{"compound": "orthorhombic RbBa2Cl5", "space_group": "Immm, #71", "method": "HSE06", "calculated minimum direct band gap [eV]": 5.77, "calculated band-gap energy (incl. SOC) [eV]": 5.77}
{"compound": "monoclinic ordered Na2.5Li1.5TiS4", "space_group": "C2/c, #15", "method": "r2SCAN", "per-atom electron population of the occupied Ti(3d) states": 2.7, "per-atom electron population of the occupied S(3p) states": 5.0, "band center ε_3p − E_VBM of occupied S states [eV]": -1.46}
{"compound": "ScNb2Mn3", "space_group": "P4/mmm", "system": "at 4 GPa", "method": "r2SCAN", "remark": "doubtful: the cells may be in different spin or electronic states, so their differences needn't come from the stated change", "density of electronic states g(E) within roughly 0.2 eV on either side of the Fermi level [states/eV per atom]": 0.960, "spin polarization ratio near the Fermi energy [%]": -35.62, "max. atomic spin moment m_s [μ_B]": 3.206}
{"compound": "tetragonal HgInBr", "space_group": "P4/nmm, #129", "method": "r²SCAN+rVV10", "per-atom electron population of the occupied Hg(5d) states": 10, "Hg 5d-band center vs. E_F (occupied states) [eV]": -7.01, "per-atom electron population of the occupied In(5s) states": 1.9, "In 5s-band center vs. E_F (occupied states) [eV]": -3.85, "per-atom electron population of the occupied In(5p) states": 1.2, "per-atom electron population of the occupied Br(4p) states": 5.3}
{"compound": "cubic Er3AlC", "space_group": "Pm-3m, #221", "system": "electrons", "method": "r²SCAN+SOC", "remark": "The undoped crystal's own electrons and holes change the coefficient by 10 μV/K or more up to 10²⁰ per cm³ at 300 K, up to 10²⁰ at 600 K and up to 10²¹ at 900 K, and the second set's often at heavier doping and lower temperature too. Those values hang on the overlap, and on giving electrons and holes the same relaxation time. r2SCAN can close a real gap. In the DFT code and without spin-orbit coupling, HSE06 gives these bands no gap", "largest ratio of power factor to scattering time at room temperature [×10¹⁰ W/(m K² s)]": 4.6, "largest ratio of power factor to scattering time at 600 K [×10¹⁰ W/(m K² s)]": 15, "largest ratio of power factor to scattering time at 900 K [×10¹⁰ W/(m K² s)]": 25}
{"compound": "Sr8PtCu2", "space_group": "C2/m", "method": "r²SCAN+rVV10", "electric field gradient V_zz at Cu [×10²¹ V/m²]": 2.62, "Cu quadrupolar asymmetry parameter η_Q": 1, "modulus of the copper nuclear quadrupole coupling e²Qq/h [MHz]": 13.9, "highest-frequency Cu NQR line [MHz]": 8.05}
{"compound": "tetragonal Cu9Ga2Ge", "space_group": "P4/mmm, #123", "method": "r2SCAN", "real dielectric function ε_1(633 nm)": -18, "ε″(633 nm)": 11}
{"compound": "CuScHfSe4", "space_group": "Imma", "system": "Sc on Hf's site", "method": "HSE06", "trap level E_t − E_v (0/1-) [eV]": 0.00, "trap depth E_c − E_t (0/1-) [eV]": 0.59}
{"compound": "trigonal HfSnSe3Te", "space_group": "P3m1, #156", "method": "vdW-DF3-opt1", "atomic volume [Å3/atom]": 26.4}
{"compound": "Ir2P", "space_group": "Fm-3m", "method": "r2SCAN", "ħΩ_p [eV]": 7.9, "v_F,rms [×10⁶ m/s]": 1.17, "Fermi-level density of states g(E_F) summed over spin [per eV per atom]": 0.25, "electron–phonon coupling constant λ": 0.25, "electron-phonon coupling parameter for transport": 0.22, "phonon energy at 50% of the integrated transport EPC strength λ_tr [meV]": 16}
{"compound": "Y3Sc7", "space_group": "C2/m", "system": "(100) surface, 8.3 Å film", "method": "LDA", "calculated band-gap energy [eV]": 0.00}
{"compound": "ordered AgBr0.5I0.5", "system": "sheet, bilayer, parallel stacking, I above a hollow site", "method": "SCAN", "remark": "doubtful", "VBM depth below vacuum [eV]": 6.33}
{"compound": "monoclinic RhSbTe4", "space_group": "P2/m, #10", "method": "r²SCAN+rVV10", "avg. Bader charge (Rh) [e]": -0.16, "avg. Bader charge (Sb) [e]": 0.51, "avg. Bader charge (Te) [e]": -0.09}
{"compound": "chalcopyrite silver selenogallate", "space_group": "I-42d, #122", "system": "under uniaxial strain of +2.4% in the [110] direction", "method": "LDA", "frequency of the lowest Γ-point optical mode (negative values denote imaginary frequencies) [cm-1]": 12.77}
{"compound": "triclinic Ba2CmMoO6", "space_group": "P-1, #2", "method": "r²SCAN+U", "hull distance [meV/atom]": 0.0, "density [g/cm3]": 7.67, "total magnetization [μB per formula unit]": 0.00, "formation energy with SOC [eV/atom]": -2.966}
{"compound": "cubic Cs2RbCdF6", "space_group": "Fm-3m, #225", "method": "r2SCAN", "Fermi-level density of states [per eV per atom]": 0.56}